Crystal; Space group; Method; Result
K2TiO2Se; C2/c; r2SCAN; "density-of-states mass of conduction electrons 4.0 m_e; NC (300 K) 2e+20 cm^-3; E_CB2 − E_CB1 0.33 eV; mh* 1.9 m_e; hole DOS effective mass 3.8 m_e; hole effective density of states (Nv) at 300 K 1.9e+20 cm^-3"
BiMnSe2Cl; C2/m; r²SCAN+rVV10; "density-of-states mass of conduction electrons 0.43 m_e; NC (300 K) 7.1e+18 cm^-3; energy difference from the first conduction band to the next with the same spin 0.43 eV; mh* 0.70 m_e; hole DOS effective mass 1.8 m_e; hole effective density of states (Nv) at 300 K 5.9e+19 cm^-3"
AgCO2N6; P2/c; r2SCAN; "density-of-states mass of conduction electrons 9.6 m_e; NC (300 K) 7.5e+20 cm^-3; E_CB2 − E_CB1 0.00 eV; mh* 2.5 m_e; hole DOS effective mass 2.3 m_e; hole effective density of states (Nv) at 300 K 8.9e+19 cm^-3"
ordered Li2Sr0.5Ca0.5SiO4; Pbcm; r2SCAN; "density-of-states mass of conduction electrons 0.61 m_e; NC (300 K) 1.2e+19 cm^-3; E_CB2 − E_CB1 0.42 eV; mh* 3.8 m_e; hole DOS effective mass 3.3 m_e; hole effective density of states (Nv) at 300 K 1.5e+20 cm^-3"
SrMg14VO16; Pmmm; r²SCAN+U; "density-of-states mass of conduction electrons 0.36 m_e; NC (300 K) 5.4e+18 cm^-3; energy difference from the first conduction band to the next with the same spin 1.82 eV; mh* 41 m_e; hole DOS effective mass 19 m_e; hole effective density of states (Nv) at 300 K 2e+21 cm^-3"
C16H12BrN3S; P-1; r²SCAN+rVV10; "density-of-states mass of conduction electrons 5.4 m_e; NC (300 K) 3.1e+20 cm^-3; E_CB2 − E_CB1 0.10 eV; mh* 4.3 m_e; hole DOS effective mass 3.8 m_e; hole effective density of states (Nv) at 300 K 1.8e+20 cm^-3"
Y6SeO12; R-3; r2SCAN; "density-of-states mass of conduction electrons 1.1 m_e; NC (300 K) 2.8e+19 cm^-3; E_CB2 − E_CB1 2.67 eV; mh* 4.4 m_e; hole DOS effective mass 12 m_e; hole effective density of states (Nv) at 300 K 9.8e+20 cm^-3"
AgSbSe2F6; C2/c; r2SCAN; "density-of-states mass of conduction electrons 1.9 m_e; NC (300 K) 6.6e+19 cm^-3; E_CB2 − E_CB1 0.09 eV; mh* 8.9 m_e; hole DOS effective mass 8.7 m_e; hole effective density of states (Nv) at 300 K 6.4e+20 cm^-3"